DFT results

Compound  Space group  Case  Functional  Remark  Result
Tm2Pd2In  P4/mbm  -  DFT (r2SCAN)  -  absorption of a small sphere in water (400 to 700 nm) 21 μm²/μm³; absorption of a small sphere in water (700 to 1350 nm) 5.6 μm²/μm³
TlVO3  P21/m  -  r2SCAN+U+rVV10  -  computed least direct gap 2.41 eV
Zn(AsF6)F  Imma  holes  r2SCAN + spin-orbit coupling  -  Seebeck coefficient at 300 K (doping 1e+18 per cm³) 640 μV/K; Seebeck coefficient at 300 K (doping 1e+19 per cm³) 442 μV/K; Seebeck coefficient at 300 K (doping 1e+20 per cm³) 251 μV/K; Seebeck coefficient at 300 K (doping 1e+21 per cm³) 96 μV/K
GaAl6P2As5  R3m  neutral As vacancy defect (VAs) (site 3 of 5), vs. pure elements, 42 atoms/cell  hybrid DFT (HSE06)  doubtful: it includes the strain energy of another functional's geometry  formation energy 4.5 eV
Ge2VO6  C2/c  -  r2SCAN+U and HSE06  -  highest polar longitudinal frequency 1002 cm-1
SrMg5P4  P-3m1  at T = 300 K  DFT (r2SCAN)  -  lattice thermal conductivity (a) 2.5 W/(m K); lattice thermal conductivity (b) 2.5 W/(m K); lattice thermal conductivity (c) 2.1 W/(m K)
NaHg4SbSe3  P-43m  -  r2SCAN+rVV10  -  density 7.52 g/cm³; energy above competing phases 157 meV/atom; cohesive energy 1.90 eV/atom; states at Fermi level 0.01 per eV per atom
BeAl2SiN4  I-42m  Tm atom occupying an Al lattice site (TmAl), at the chemical potential limit most favorable to the defect  r2SCAN with HSE06 band edges  -  formation energy with Fermi level at valence band top (charge +1) 2.05 eV; formation energy with Fermi level at valence band top (charge 0) 2.88 eV; formation energy with Fermi level at valence band top (charge -1) 8.41 eV
Ba2B10O17  P-1  -  hybrid DFT (HSE06)  it relaxed far from the starting structure  formation energy -2.7 eV per atom
(110) BaCrF5 surface  P212121  outermost layer a half-occupied layer of F, subsurface a half-occupied layer of F and F, from the bulk band edges  hybrid DFT (HSE06)  -  surface electron affinity 2.6 eV
(11-20) SrYAu2Zn2 surface  P-3m1  9.1 Å thick  r2SCAN+SOC  -  work function 3.4 eV
Zr2VCo3  R-3m  neutral Zr vacancy defect (Va_Zr), vs. pure elements, 24 atoms/cell  DFT-PBEsol  -  formation energy 2.5 eV